| formula | symmetry | system | method | remark | result |
|---|---|---|---|---|---|
| Co3Ir | No. 25 | - | r²SCAN | - | DOS at the Fermi level 0.87 per eV per atom |
| MoRh5 | No. 65 | - | r²SCAN | - | unscreened intraband plasma energy 5.57 eV; lowest principal unscreened plasma frequency 4.79 eV; position of the lowest plasmon resonance 9.52 eV; LSPR quality factor −ε′/ε″ (λ = 633 nm) 0.51; opaque-surface solar absorptance α_sol 24 %; visible light transmission (VLT) through a 10 nm film 7 % |
| C15 PuPt2 | - | gold-on-platinum substitution, on 1 of 16 sublattice sites | PBEsol | - | lattice parameter a 7.618 Å; mean dopant–neighbour distance over the 6 closest atoms 2.707 Å; per-atom volume change ΔV/V0 0.668 % |
| Na3Mn2SbO6 | No. 12 | evaluated at temperature T = 600 K | r²SCAN+U | - | phonon thermal conductivity (κph) 2.8 W/mK; isotopically pure κph 2.8 W/mK; lattice thermal conductivity at a crystallite size of 100 nm 2.3 W/mK; thermal diffusivity due to phonons 0.84 mm²/s; CV 3.35 MJ/(m³ K); Cv-weighted anharmonic phonon linewidth as % of frequency 6.0 |
| La4PN2Te2 | No. 12 | - | r²SCAN+rVV10 | - | P spin moment magnitude (with SOC) 0.37 μ_B |
| C13H12N2O3 | No. 2 | - | r²SCAN+rVV10 | - | nearest-neighbour bond length d(H–N) 1.03 Å; nearest-neighbour bond length d(C–H) 1.08 Å; nearest-neighbour bond length d(C–O) 1.21 Å; nearest-neighbour bond length d(C–N) 1.34 Å |
| Bi2Ge2Te5 | No. 160 | - | r²SCAN+SOC | The undoped crystal's own electrons and holes change the coefficient by 10 μV/K or more up to 10¹⁹ per cm³ at 300 K, up to 10²⁰ at 600 K and up to 10²⁰ at 900 K, and the second set's often at heavier doping and lower temperature too. Those values, of which some even have their sign reversed, hang on the overlap, and on giving electrons and holes the same relaxation time. r2SCAN can close a real gap. HSE06 gives these bands no gap | Seebeck coefficient at zero doping and T = 300 K 45 uV/K; Seebeck coefficient at zero doping and T = 600 K -4 uV/K; Seebeck coefficient at zero doping and T = 900 K -27 uV/K |
| Cu2TaF8 | No. 164 | - | r²SCAN | elastically unstable | stiffness coefficient c11 46.6 GPa; stiffness coefficient c12 83.8 GPa; stiffness coefficient c13 47.6 GPa; stiffness coefficient c33 182 GPa; stiffness coefficient c44 19.0 GPa; stiffness coefficient c14 0.8 GPa |